DFT results

r²SCAN gives the (010) surface of Lu2O2(O2) in #12 (outermost layer LuO2, subsurface LuO2) a surface formation energy of 1.62 J/m2.

r²SCAN predicts that Rh2ZnIn2 in Immm has a heat of formation of -0.43 eV per atom.

r²SCAN gives cubic magnesium stannide a max. polar LO freq. of 233 1/cm.

r²SCAN predicts that Ce2PH2I in #164 has a m_e* of 0.72 m0.

r²SCAN gives Hf2Ni2Ir in P4/mbm a hafnium electric field gradient (V_zz) of -2.40 ×10²¹ V/m², a magnitude of e²qQ/h at the Hf site of 196 MHz, a nickel electric field gradient (V_zz) of 8.90 ×10²¹ V/m² and a η_Q(Ni) of 0.33.

a dielectric-dependent hybrid with spin–orbit coupling gives a CaHfxSn1−xO3 (x = 0.25)/CaZrxHf1−xO3 (x = 0.5) heterostructure, (001) orientation, at the in-plane lattice constant of CaHf0.25Sn0.75O3 (remark: this method failed a lab check: barrier for electrons) a conduction band offset of CaZr0.5Hf0.5O3 with respect to CaHf0.25Sn0.75O3 of 1.019 eV.

r2SCAN+rVV10 predicts that C13H9F2NO in #2 has an elastic tensor component C44 of 7.1 GPa, an elastic tensor component C55 of 10.0 GPa, an elastic tensor component C66 of 9.6 GPa, an elastic tensor component C14 of 0.8 GPa, an elastic tensor component C15 of -1.4 GPa and an elastic tensor component C16 of 1.0 GPa.

r2SCAN and HSE06 gives EuB4O7 (europium(II) tetraborate) in #31 a frequency of the strongest IR mode of 1010 1/cm, a band strength A of the most intense IR absorption of 1729 km/mol, a combined IR intensity of all vibrational modes of 12079 km/mol and a max. polar LO freq. of 1342 1/cm.

r²SCAN gives Ni2RhGe in Fmmm an elastic tensor component C44 of 79.1 GPa, an elastic tensor component C55 of 107 GPa and an elastic tensor component C66 of 105 GPa.

r²SCAN gives Y2Au3Ga in Pmm2 an elastic tensor component C11 of 109 GPa, an elastic tensor component C12 of 59.0 GPa, an elastic tensor component C13 of 58.4 GPa, an elastic tensor component C22 of 186 GPa, an elastic tensor component C23 of 117 GPa and an elastic tensor component C33 of 187 GPa.

PBEsol+DMFT predicts that Co6In5Al in #65 has a largest persistent d-electron local moment in the paramagnet of 0.353 Bohr magnetons, a maximum instantaneous local moment of a d shell of 1.409 Bohr magnetons and a ratio of the quasiparticle effective mass to the band mass of 1.784.

r2SCAN+rVV10 predicts that amorphous 80HfO2–8.1Y2O3–11.9SiO2 (mol%) (remark: a learned potential made the glass) has a c_v (harmonic, 500 K) of 0.360 J/g·K and a c_v (harmonic, 600 K) of 0.373 J/g·K.

r²SCAN gives Mo68Ni18P14 glass (remark: a learned potential made the glass) a material density of 9.250 g/cc, an average number of nearest neighbors per atom of 12.303, a bond length (mean) of 2.744 Å and an E_form of -0.005 eV per atom.

r²SCAN predicts that CaAu8Sb3 in #1 has a density of states at the Fermi level with spin-orbit coupling of 0.37 per eV per atom.

r2SCAN+rVV10, corrected for spin-orbit coupling predicts that PtTe in R-3m has a heat of formation of -0.34 eV per atom.

DD-RSH-CAM predicts that Vac_P in ordered In0.75Ga0.25P in #215 (remark: further charges may be stable) has a (3+/+) transition level above the valence band of 0.16 eV, a (3+/+) transition level below the conduction band of 1.46 eV, a (+/-) transition level above the valence band of 1.18 eV and a (+/-) transition level below the conduction band of 0.44 eV.

HSE06 predicts that indium interstitial migration in garnet YAG in #230 (1+ charge state) has an E_mig for 3D diffusion of 0.47 eV.

r²SCAN gives Co56P19Ge14Zr11 glass (remark: a learned potential made the glass) a material density of 7.74 g/cc.

r²SCAN predicts that HfAuIn in #139 has a product of resistivity and electron mean free path along the least favourable axis of 49.2 ×10⁻¹⁶ Ω m².

r2SCAN with spin–orbit coupling gives BiRuS in #14 a magnitude of the valence-band spin splitting of 0.00 meV, a linear-in-k valence-band spin-splitting parameter of 0.00 eV Å, a conduction-band spin splitting of 0.00 meV and a conduction-band spin-splitting constant α of 0.00 eV Å.

r2SCAN+rVV10 gives ordered Ba1.5Sr0.5Cu in #12 a DOS at the Fermi level of 0.82 per eV per atom.

r2SCAN with spin–orbit coupling gives electrons in HoRh3C in Pm-3m (remark: The undoped crystal's own electrons and holes change the coefficient by 10 μV/K or more up to 10²¹ per cm³ at 300 K, up to 10²¹ at 600 K and up to 10²¹ at 900 K, and the second set's often at heavier doping and lower temperature too. Those values hang on the overlap, and on giving electrons and holes the same relaxation time. r2SCAN can close a real gap. In the DFT code and without spin-orbit coupling, HSE06 gives these bands no gap) a Seebeck coefficient S at T = 900 K and doping concentration 1e+18 cm⁻³ of -5 uV/K, a Seebeck coefficient S at T = 900 K and doping concentration 1e+19 cm⁻³ of -5 uV/K, a Seebeck coefficient S at T = 900 K and doping concentration 1e+20 cm⁻³ of -8 uV/K and a Seebeck coefficient S at T = 900 K and doping concentration 1e+21 cm⁻³ of -28 uV/K.

HSE06 gives ScTaB2 in #38 a computed band gap E_g of 0.00 eV.

TASK gives BSb (boron antimonide) in #166 a computed band gap E_g of 0.00 eV.